DFT results

* intermetallic Pd2Pt3Ga2 [C2/m]: DFT (r2SCAN) energy above hull 80 meV/atom, cohesive energy 4.89 eV/atom, states at Fermi level 0.45 per eV per atom, unenhanced Sommerfeld coefficient 7.42 mJ/(mol K²), density 14.62 g/cm³, formation energy with spin-orbit coupling -0.451 eV/atom
* barium copper oxide (Ba2CuO3) [Immm], ε = +2.4% along [010], all other strain components zero: PBEsol+DMFT electronic heat capacity coefficient γ 1.938 mJ/(mol K²)